BaCu₂Al (R3̄m) by PET-OMAD-S (machine-learned potential) -> volume 22.4 Å³/atom
L21 Mn₂TiSi by r²SCAN -> volume 11.9 Å³/atom
Mg2Hg6S5Se3 (P3m1), -2.4% biaxial strain in the (11-20) plane by PBEsol -> volume 25.5 Å³/atom
Nb₈O₃(PO₄)(P₂O₇)₇ (P1) by r²SCAN -> volume 13.6 Å³/atom
Ga2SeS (P3m1), +1% uniaxial strain along [1-100] by r2SCAN+D4 -> volume 23.2 Å³/atom
VAuGa (P6̄2m) by PBEsol (remark: not the ground state) -> volume 15.3 Å³/atom
VNi₃Se₄ (P4̄2m), biaxially strained by -1% in the (001) plane by PET-OMat-S (machine-learned potential) -> volume 19.3 Å³/atom
WCl3Br (C2/m), at 0.5 GPa by HSE06+D3 (remark: doubtful) -> volume 24.8 Å³/atom
MgAlGaSe4 (P222), 3 + 3 superlattice by HSE06 -> volume 25.4 Å³/atom
Mg₂TeO₅ (Cmcm) by HSEsol -> volume 11.9 Å³/atom
Ge2Ga2Te5 (P-3m1) by rev-vdW-DF2 -> volume 27.1 Å³/atom
NaBa₃TaO₆ (R3̄c) by r²SCAN -> volume 16.6 Å³/atom
BaCuAs2 (Cmcm) by r²SCAN -> volume 22.9 Å³/atom
CaCoOS (P63mc) by r2SCAN+U -> volume 17.1 Å³/atom
CaₓSr₁₋ₓSiO₃ (x = 0.375) (P1̄), disordered solid solution by r²SCAN -> volume 13.6 Å³/atom
Hf₈Fe₃Ni (P422) by PET-OMat-S (machine-learned potential) -> volume 18.2 Å³/atom